We ran r2SCAN meta-GGA on CrSb2F in I4/mmm and found that its unit-cell volume is 146.1 Å³ and its number of formula units Z is 2.
We ran BEEF-vdW on CsCuClI in Cmcm and found that its unit cell volume is 577.7 Å³ and its number of atoms in the cell is 16.
We ran GGA-PBEsol on intermetallic Pt3Ga7 in Im-3m and found that its conventional cell volume is 673.1 Å³, its number of atoms in the cell is 40 and its volume per atom is 16.83 Å³.
We ran GGA-PBEsol on B2 nickel monoaluminide and found that its conventional cell volume (2 atoms) is 23.44 Å³.
We ran r²SCAN+rVV10 on hafnium vanadium fluoride (HfVF8) in C2/c and found that its volume of the conventional unit cell is 540.8 Å³ and its number of formula units Z is 4.
When Ti6RhGe2 in P-62m is calculated with r2SCAN meta-GGA, the cell volume V is 146.2 Å³, the number of formula units Z is 1 and the volume per atom is 16.25 Å³.
We ran GGA-PBEsol on ordered Mg0.5Cd0.5S0.5Te0.25Se0.25 in Pm and found that its conventional cell volume (8 atoms) is 214.3 Å³.
We ran LAK on lutetium orthoniobate in P-4m2 and found that its volume of the conventional unit cell (6 atoms) is 69.93 Å³.
We ran PET-OMat-S (machine-learned potential) on ordered Sr0.5Ca0.5RuO3 in I-42m and found that its volume of the unit cell (20 atoms) is 241.0 Å³.
We ran GGA-PBE on intermetallic Y2Hf2Zr3Ti in Fmm2 and found that its cell volume is 775.9 Å³ and its number of formula units Z is 4.
We ran GGA-PBEsol on ordered In0.25Al0.75Sb in P-43m and found that its cell volume V (8 atoms) is 244.3 Å³ and its volume per atom is 30.54 Å³.
We ran GGA-PBE on Sc2B3C7 in Pm and found that its unit-cell volume (12 atoms) is 111.1 Å³ and its volume per atom is 9.260 Å³.
When intermetallic Nb5Pb3 in Cmmm is calculated with HSE06 hybrid DFT, the unit cell volume (Z = 2) is 319.9 Å³.
When Al4TeSe2S in P3m1 is calculated with PBE+D3, the volume of the unit cell (8 atoms) is 208.8 Å³.
We ran BEEF-vdW on manganese vanadium tin selenide (MnVSn2Se8) in P-1 (remark: not the ground state; doubtful: it relaxed to a cell whose proportions differ from the given one's by over 8%) and found that its volume of the unit cell (Z = 1) is 317.4 Å³.
When intermetallic Mn3Co4 in R-3m is calculated with DFT-LDA, the unit-cell volume (hexagonal axes) is 205.1 Å³, the number of formula units Z is 3 and the volume per atom is 9.764 Å³.